Calculated properties

Q: What does r2SCAN give for WMo (#67)?
A: The E_above_hull is 10 meV/atom, the E$_{coh}$ is 6.80 eV/atom, the Fermi-level density of states is 0.46 per eV per atom, the Sommerfeld constant without mass enhancement is 2.16 mJ/(mol K²), the crystal density is 14.72 g/cm^3 and the energy of formation including the spin-orbit interaction is 0.008 eV/atom.

Q: What does r2SCAN give for TiIn2 (P4/mmm)?
A: The E_above_hull is 62 meV/atom, the E$_{coh}$ is 3.35 eV/atom, the Fermi-level density of states is 0.47 per eV per atom, the Sommerfeld constant without mass enhancement is 3.33 mJ/(mol K²) and the crystal density is 7.03 g/cm^3.

Task: estimate the r2SCAN result for CaMg$_{2}$Ag$_{3}$ (#123).
Answer: E_above_hull 33 meV/atom, E$_{coh}$ 2.56 eV/atom, Fermi-level density of states 0.38 per eV per atom, Sommerfeld constant without mass enhancement 5.40 mJ/(mol K²) and crystal density 5.61 g/cm^3

Task: estimate the r2SCAN result for SrPtAl$_{11}$ (#12).
Answer: E_above_hull 78 meV/atom, E$_{coh}$ 3.87 eV/atom, Fermi-level density of states 0.34 per eV per atom, Sommerfeld constant without mass enhancement 10.5 mJ/(mol K²), crystal density 4.22 g/cm^3 and energy of formation including the spin-orbit interaction -0.251 eV/atom